DFT results

* TiFe2Pd6 (Fmmm): r²SCAN 3d orbital population per Ti atom (occupied states) 2.7, Ti 3d-band center vs. EF (occupied states) -2.86 eV, 3d orbital population per Fe atom (occupied states) 6.4, Fe 3d-band center vs. EF (occupied states) -3.91 eV, 4d orbital population per Pd atom (occupied states) 9.3, Pd 4d-band center vs. EF (occupied states) -3.21 eV
* Ti3NbSn2 (Cmmm): r²SCAN 3d orbital population per Ti atom (occupied states) 2.9, Ti 3d-band center vs. EF (occupied states) -1.50 eV, 4d orbital population per Nb atom (occupied states) 4.5, Nb 4d-band center vs. EF (occupied states) -1.56 eV, 5s orbital population per Sn atom (occupied states) 1.3, Sn 5s-band center vs. EF (occupied states) -8.26 eV
* La4B4Br5 (C2/m): r2SCAN+rVV10 5d orbital population per La atom (occupied states) 1.8, La 5d-band center vs. EF (occupied states) -3.66 eV, 4f orbital population per La atom (occupied states) 0.2, La 4f-band center vs. EF (occupied states) -2.91 eV, 2p orbital population per B atom (occupied states) 2.4, B 2p-band center vs. EF (occupied states) -3.78 eV
* Nb6WIr (Amm2): r²SCAN 4d orbital population per Nb atom (occupied states) 4.2, Nb 4d-band center vs. EF (occupied states) -2.05 eV, 5d orbital population per W atom (occupied states) 4.9, W 5d-band center vs. EF (occupied states) -2.07 eV, 5d orbital population per Ir atom (occupied states) 7.8, Ir 5d-band center vs. EF (occupied states) -3.57 eV
* Ca2MnO4 (I4/mmm): r2SCAN+U 3d orbital population per Mn atom (occupied states) 4.8, occupied Mn 3d band centre relative to the VBM -4.08 eV, 2p orbital population per O atom (occupied states) 5.2, occupied O 2p band centre relative to the VBM -2.17 eV
* C13H15Cl4NO4 (P21): r2SCAN+rVV10 2p orbital population per N atom (occupied states) 4.0, occupied N 2p band centre relative to the VBM -6.75 eV, 3p orbital population per Cl atom (occupied states) 5.0, occupied Cl 3p band centre relative to the VBM -3.07 eV
* SrAg2MgF6 (P21/c): r²SCAN 4d orbital population per Ag atom (occupied states) 10, occupied Ag 4d band centre relative to the VBM -0.74 eV, 2p orbital population per F atom (occupied states) 5.8, occupied F 2p band centre relative to the VBM -3.38 eV
* LaRuZn3 (P21/m): r²SCAN 5d orbital population per La atom (occupied states) 2.8, La 5d-band center vs. EF (occupied states) -2.57 eV, 4f orbital population per La atom (occupied states) 0.3, La 4f-band center vs. EF (occupied states) -1.52 eV, 4d orbital population per Ru atom (occupied states) 7.7, Ru 4d-band center vs. EF (occupied states) -1.84 eV
* ScCoAs (P-62m): r²SCAN 4p orbital population per As atom (occupied states) 4.0, As 4p-band center vs. EF (occupied states) -4.48 eV
* K2B12F12 (C2/c): r²SCAN 3p orbital population per K atom (occupied states) 6.0, occupied K 3p band centre relative to the VBM -12.07 eV, 2p orbital population per B atom (occupied states) 1.8, occupied B 2p band centre relative to the VBM -4.77 eV, 2p orbital population per F atom (occupied states) 5.5, occupied F 2p band centre relative to the VBM -5.08 eV
* AgTa4Te8 (R-3m): r2SCAN+rVV10 5p orbital population per Te atom (occupied states) 4.2, Te 5p-band center vs. EF (occupied states) -3.54 eV
* Bi6GaNb3O18 (P1): r²SCAN 6s orbital population per Bi atom (occupied states) 1.8, occupied Bi 6s band centre relative to the VBM -7.91 eV, 6p orbital population per Bi atom (occupied states) 1.3, occupied Bi 6p band centre relative to the VBM -3.38 eV, 4s orbital population per Ga atom (occupied states) 0.5, occupied Ga 4s band centre relative to the VBM -5.78 eV